DFT results

| Compound | Symmetry | System | Functional | Theoretical VBM–CBM gap [eV] | experiment |
|---|---|---|---|---|---|
| tetragonal beryllium selenide | #129 | - | HSE06 hybrid DFT | 3.50 | BeSe (adamantine, F-43m): band gap 4.3 eV (300 K) |
| monoclinic SnPb₂SiO₈ | #12 | - | M05-2X | 4.92 | - |
| hexagonal Hf₃MoN₆ | #189 | - | r2SCAN meta-GGA | 0.95 | - |
| (0001) alpha-gallium(III) oxide surface | - | 6.7 Å film | HSE06@PBE | 4.73 | bulk Ga2O3 (α, corundum, R-3c): band gap 5.1 eV |